{"formula": "monoclinic SrAgVTe₃ (010)", "sg": "P2₁/m, No. 11", "case": "t_film = 4.2 Å", "xc": "GGA-PBEsol", "mean nearest-neighbour distance [angstrom]": 2.745, "slab thickness between the outermost nuclei [angstrom]": 3.422, "shortest interatomic distance [angstrom]": 2.598}
{"formula": "rhombohedral Zr₂ZnN (11-20)", "sg": "R-3m, No. 166", "case": "t_film = 8.1 Å", "xc": "r²SCAN", "mean nearest-neighbour distance [angstrom]": 2.335, "slab thickness between the outermost nuclei [angstrom]": 6.448, "shortest interatomic distance [angstrom]": 2.089}
{"formula": "monoclinic ZnTlGaSe₂Te₂", "sg": "C2, No. 5", "case": "in the unit cell of ZnInGaSe₂Te₂", "xc": "GGA-PBEsol", "mean nearest-neighbour distance [angstrom]": 2.526, "average distance from the Tl site to its 4 nearest neighbors [angstrom]": 2.763}
{"formula": "Fe4CoPt3", "sg": "P4/mmm", "case": "on the lattice of Fe4CoNi3", "xc": "GGA-PBEsol", "mean nearest-neighbour distance [angstrom]": 2.415, "average distance from the Pt site to its 12 nearest neighbors [angstrom]": 2.517}
{"formula": "orthorhombic ordered Sr₀.₅Ca₀.₅Ga (010)", "sg": "Amm2, No. 38", "case": "t_film = 8.2 Å", "xc": "GGA-PBEsol", "mean nearest-neighbour distance [angstrom]": 2.863, "slab thickness between the outermost nuclei [angstrom]": 6.499, "shortest interatomic distance [angstrom]": 2.569}
{"formula": "BiIn3Sb2Te9", "sg": "Cm", "case": "sheet, 1 layer", "xc": "r2SCAN+D3(BJ)", "mean nearest-neighbour distance [angstrom]": 2.951, "thickness d from the bottommost to the topmost atom [angstrom]": 7.259, "unit-cell edge length a [angstrom]": 4.265, "lattice constant b [angstrom]": 22.15}
{"formula": "trigonal InGaSeTe", "sg": "P3m1, No. 156", "case": "two-dimensional crystal, 3-layer slab", "xc": "HSE06+D3", "mean nearest-neighbour distance [angstrom]": 2.626, "thickness d from the bottommost to the topmost atom [angstrom]": 22.38, "average layer-to-layer distance [angstrom]": 8.611}
{"formula": "trigonal Nb₃MoSe₂Te₆", "sg": "P3m1, No. 156", "case": "-1.5% strain along [1-100], no Poisson relaxation", "xc": "r2SCAN+rVV10", "mean nearest-neighbour distance [angstrom]": 2.721, "minimum distance from Te to its nearest neighbors [angstrom]": 2.716, "d_max from Te to its first coordination shell [angstrom]": 2.787}
{"formula": "trigonal VInPF₆", "sg": "P3, No. 143", "xc": "r²SCAN", "remark": "doubtful: two programs disagree under PBEsol", "mean nearest-neighbour distance [angstrom]": 1.850, "unit-cell edge length a [angstrom]": 5.767, "c [angstrom]": 6.531, "average distance from the P site to its 3 nearest neighbors [angstrom]": 1.626}
{"formula": "orthorhombic Pt₅Pd", "sg": "Cmmm, No. 65", "case": "[001], [100] shear strain component = +1.5%", "xc": "r²SCAN", "mean nearest-neighbour distance [angstrom]": 2.760, "minimum distance from Pt to its nearest neighbors [angstrom]": 2.760, "d_max from Pt to its first coordination shell [angstrom]": 2.810}
{"formula": "monoclinic FeAlO₄", "sg": "P2₁/c, No. 14", "case": "in the unit cell of RuAlO₄", "xc": "GGA-PBEsol", "mean nearest-neighbour distance [angstrom]": 1.864, "average distance from the Fe site to its 6 nearest neighbors [angstrom]": 1.878}
{"formula": "monoclinic Zn₂In₂As₂SeS", "sg": "Pm, No. 6", "case": "[100], [010] shear strain component = +1.12%", "xc": "r²SCAN", "mean nearest-neighbour distance [angstrom]": 2.479, "minimum distance from Zn to its nearest neighbors [angstrom]": 2.419, "d_max from Zn to its first coordination shell [angstrom]": 2.583}
{"formula": "trigonal Sm₂O₃ (samaria)", "sg": "P-3m1, No. 164", "case": "(0001)-oriented surface, t_film = 17.3 Å", "xc": "GGA-PBEsol", "mean nearest-neighbour distance [angstrom]": 2.315, "slab thickness between the outermost nuclei [angstrom]": 15.57, "shortest interatomic distance [angstrom]": 2.250}
{"formula": "Rb2NaMnF6", "sg": "I4/mmm", "case": "(100) surface, 5.9 Å film", "xc": "HSE", "mean nearest-neighbour distance [angstrom]": 2.141, "slab thickness between the outermost nuclei [angstrom]": 5.281, "shortest interatomic distance [angstrom]": 1.815}
{"formula": "rhombohedral Y₄Ga₂Al", "sg": "R-3m, No. 166", "case": "in the unit cell of Ca₄Ga₂Al", "xc": "r²SCAN", "mean nearest-neighbour distance [angstrom]": 3.098, "mean first-shell distance at the Y site [angstrom]": 3.320}
{"formula": "V4NiGa", "sg": "Cmmm", "case": "on the lattice of V4AuGa", "xc": "r²SCAN", "mean nearest-neighbour distance [angstrom]": 2.601, "average distance from the Ni site to its 14 nearest neighbors [angstrom]": 2.837}
{"formula": "BaZnP", "case": "(010) film, about 12 Å thick (on the ordered crystal's own axes), with Cd for the outermost Zn", "xc": "GGA-PBEsol", "mean nearest-neighbour distance [angstrom]": 2.703, "thickness d from the bottommost to the topmost atom [angstrom]": 10.94, "substituent–host nearest-neighbor distance in the film [angstrom]": 2.733}
{"formula": "rutile TiO2", "sg": "P42/mnm", "case": "(001) surface, 5.9 Å film", "xc": "r²SCAN", "mean nearest-neighbour distance [angstrom]": 1.797, "slab thickness between the outermost nuclei [angstrom]": 4.661, "shortest interatomic distance [angstrom]": 1.776}
{"formula": "Ni2P2O7", "sg": "C2/m", "case": "(110) surface, 9.9 Å film", "xc": "HSE", "remark": "not the ground state", "mean nearest-neighbour distance [angstrom]": 1.614, "slab thickness between the outermost nuclei [angstrom]": 9.011, "shortest interatomic distance [angstrom]": 1.512}
{"formula": "rhombohedral CaBi₃Fe₃TiO₁₂", "sg": "R3, No. 146", "case": "in the unit cell of SrBi₃Fe₃TiO₁₂", "xc": "HSE", "mean nearest-neighbour distance [angstrom]": 1.997, "average distance from the Ca site to its 12 nearest neighbors [angstrom]": 2.848}
{"formula": "ZrNiCuAl", "sg": "P-6m2", "case": "(11-20) surface, 6.2 Å film", "xc": "r²SCAN", "mean nearest-neighbour distance [angstrom]": 2.489, "slab thickness between the outermost nuclei [angstrom]": 4.211, "shortest interatomic distance [angstrom]": 2.375}
{"formula": "monoclinic W₃Mo₂Ge₂Si₈ (001)", "sg": "C2/m, No. 12", "case": "t_film = 11.4 Å", "xc": "r²SCAN", "mean nearest-neighbour distance [angstrom]": 2.540, "slab thickness between the outermost nuclei [angstrom]": 9.239, "shortest interatomic distance [angstrom]": 2.505}
{"formula": "orthorhombic ordered Ge₀.₅Si₀.₅O₂", "sg": "Cmmm, No. 65", "case": "in the unit cell of SnSiO₄", "xc": "GGA-PBEsol", "mean nearest-neighbour distance [angstrom]": 1.893, "average distance from the Ge site to its 6 nearest neighbors [angstrom]": 1.976}
{"formula": "trigonal Mg₃Cu₂Zn₂P₄", "sg": "P-3m1, No. 164", "case": "-2.4% strain along [11-20], no Poisson relaxation", "xc": "r²SCAN", "mean nearest-neighbour distance [angstrom]": 2.421, "minimum distance from Zn to its nearest neighbors [angstrom]": 2.369, "d_max from Zn to its first coordination shell [angstrom]": 2.824}